First-principles data

Sr₂InTaO₆ [C2/m, #12], In_Sr center by HSE06 -> ε(+/−) − E_v 3.31 eV, E_c − ε(+/−) 2.42 eV, ε(−/3−) − E_v 5.11 eV, E_c − ε(−/3−) 0.62 eV
CuInSn [P6₃mc, #186] by PBEsol -> lowest ω_opt(Γ) (< 0 if imaginary) 50.97 cm^-1, ab-plane electron-phonon resistivity at 300 K 11.60 μΩ-cm, c-axis ρ_e-ph at 300 K 13.08 μΩ-cm, λ_e-ph 0.604, electronic mean free path at T = 300 K 8.101 nm
Na₂U(PO₄)₂ [P-3, #147] by r2SCAN+U -> computed E_gap 2.15 eV
Y₂MgNi₄Sn₃ [P-4m2, #115] by r2SCAN -> Drude plasma energy ħΩ_p 3.95 eV, square root of the mean-square Fermi velocity 4.37 ×10⁵ m/s, ρλ 14.4 ×10⁻¹⁶ Ω m², ħω_p,min 3.30 eV, maximum Drude plasma frequency 4.24 eV, figure of merit ρλ along the optimal transport axis 12.2 ×10⁻¹⁶ Ω m²
AuGaClBr3 [P1] by PBEsol -> m_h* (harmonic average over directions) 1.073 m0, Voigt–Reuss–Hill shear modulus 1.96 GPa, Hill Young's modulus E_H 4.85 GPa, Poisson's ratio (Voigt–Reuss–Hill average) 0.238, longitudinal sound velocity v_l (polycrystalline) 1.134 km/s
K4SSe [R-3m] by PET-OMAD-S+D3(BJ) (machine-learned potential) -> Voigt–Reuss–Hill shear modulus 9.70 GPa, Hill Young's modulus E_H 25.32 GPa, elastic modulus C11 34.17 GPa, elastic modulus C12 15.34 GPa, elastic modulus C13 15.39 GPa, elastic modulus C33 33.47 GPa
Mg₂TiVIr₂Zn₂ [P-4m2, #115] by SOGGA -> D(E) averaged from about 0.2 eV below to about 0.2 eV above E_F 0.711 states/eV per atom
NiAs-type magnesium telluride [P6₃/mmc, #194], Hᵢ center by r2SCAN+rVV10 with HSE06 band edges -> ε(+/−) − E_v 1.38 eV, E_c − ε(+/−) 0.13 eV
Cu2SO4 [Fddd] by r2SCAN+rVV10 -> Pugh's ratio B/G 2.94, v_l 4.88 km/s, speed of sound (transverse waves) 2.36 km/s, average sound velocity 2.66 km/s, Debye characteristic temperature 344 K, glass limit of κ_lat 1.0 W m⁻¹ K⁻¹
Sc4HfAl2 [R-3m], (0001) surface, 21.8 Å film by optB88-vdW -> D(E) averaged from about 0.2 eV below to about 0.2 eV above E_F 1.232 states/eV per atom
Ca₃Pd₂Sn₃ [C2/m, #12] by r2SCAN -> principal EFG component V_zz at the Pd site 14.5 ×10²¹ V/m², palladium electric field gradient (EFG) asymmetry parameter 0.49, magnitude of C_Q(Pd) 232 MHz, highest nuclear quadrupole resonance frequency of palladium 66.7 MHz
Ba₂FeO₃F [P4/nmm, #129] by r2SCAN+U -> minimum iron–oxygen bond distance d_min 1.91 Å, minimum barium–oxygen bond distance d_min 2.68 Å, minimum barium–fluorine bond distance d_min 2.74 Å
SnMo(PO4)2 [C2/m] by r2SCAN+U -> n-type DOS effective mass 12 m0, effective density of states for electrons at T = 300 K 9.9e+20 per cm³, E(next same-spin CB) − E(lowest CB) 1.18 eV, effective mass of holes 3.3 m0, valence-band density-of-states effective mass 2.7 m0, effective density of states in the valence band at 300 K 1.1e+20 per cm³
V2Si2O7 [Fd-3m] by r2SCAN+U -> magnetic Curie temperature 21 K, magnetic transition temperature (MFA) 40 K, Θ_CW 40 K, energy span of the magnon dispersion 15 meV, spin-wave stiffness constant D 9.8 meV Å², exchange stiffness A 0.16 pJ/m
TaW₄Mo₄ [I4/mmm, #139] by r2SCAN -> computed E_gap 0.00 eV
YPtGa2Al4 [P4/mmm] by r2SCAN -> product of resistivity and electron mean free path along the least favourable axis 23.3 ×10⁻¹⁶ Ω m²
Fe₂Rh₃Al₅ [P4/mmm, #123], double counting: fixed, bands: r2scan, kelvin: 600 by r2SCAN+DMFT at 600 K with a fixed double counting -> magnetic-ion contribution to the states at the poorer edge of the DMFT gap (0 if there is no gap or a wide band sets it) 0.00 %
SmRhO₃ [Pnma, #62], for T = 600 K by r2SCAN -> κ_L 3.6 W m⁻¹ K⁻¹, phonon thermal conductivity of the isotopically pure crystal 3.6 W m⁻¹ K⁻¹, κ_L at 100 nm grain size 3.0 W m⁻¹ K⁻¹, thermal diffusivity due to phonons 1.1 mm²/s, C_V/V 3.27 MJ/(m³ K), heat-capacity-weighted phonon–phonon linewidth in per cent of frequency 4.0
CdGaSbS [R3m, #160] by DD-r2SCANH with spin-orbit coupling -> computed E_gap 0.84 eV
CePo₂ [P4/nmm, #129] by r2SCAN+rVV10 -> volume per atom 33.9 Å³/atom
KSiF₅ [Imm2, #44] by r2SCAN shifted to the HSE06 gap -> direct optical absorption onset E_onset at 1 μm⁻¹ 9.91 eV, computed onset–gap separation (E_onset − E_gap) 0.86 eV, direct optical absorption onset E_onset at 10 μm⁻¹ 10.89 eV, direct-transition absorption coefficient α(589 nm) 0.00 per μm, ideal PCE at 0.5 μm absorber thickness (direct transitions only) 0.0 %
hexagonal InGaO₃ [P6₃/mmc, #194], Mg_In center, under the most favorable growth conditions for the defect by r2SCAN with HSE06 band edges -> E_form at the VBM (q = +2) 1.52 eV, E_form at the VBM (q = 0) 2.27 eV, E_form at the VBM (q = -1) 3.22 eV
Fe₄NiPt [Pmmm, #47] by r2SCAN -> g(E_F) 0.57 per eV per atom
Ba2YTaO6 [I4/m], Ba vacancy by HSE06 -> ε(0/2−) − E_v 0.71 eV, E_c − ε(0/2−) 4.35 eV
Y₂SSe₂ [Immm, #71] by PBEsol -> heat of formation -1.95 eV/atom
BaCu₆Au₂Te₃ [P4mm, #99] by r2SCAN -> heat of formation -0.29 eV/atom
Mo₂Be (332) surface [I4/mcm, #140] by r2SCAN -> vacuum work function 4.33 eV
Mg₂ZrN₂ [P-3m1, #164], under uniaxial strain of -3% in the [0001] direction, other dimensions fixed by PBEsol -> lowest ω_opt(Γ) (< 0 if imaginary) 183.5 cm^-1
K₃Fe₂Cl₈ [P-1, #2] by r2SCAN+U+rVV10 -> computed E_gap 0.00 eV
SbAsSe₃ [Pnma, #62], electron self-trapping by r2SCAN+rVV10 (remark: no self-trapped carrier was found) -> E_ST 0.00 eV
BaAgScSe₃ [P2₁/m, #11], v_Se center, atomic position 2e: 0.73, 0.25, 0.95 by HSE06 (remark: further charges may be stable) -> ε(2+/0) − E_v 0.40 eV, E_c − ε(2+/0) 1.02 eV
SrZn₂ [P6₃/mmc, #194] by r2SCAN -> shear elastic modulus 22.9 GPa, E-modulus 57.9 GPa, Poisson's ratio ν 0.26, ρ_calc 5.44 g/cm3, hydrostatic bulk modulus 40.0 GPa, universal anisotropy index A^U 0.30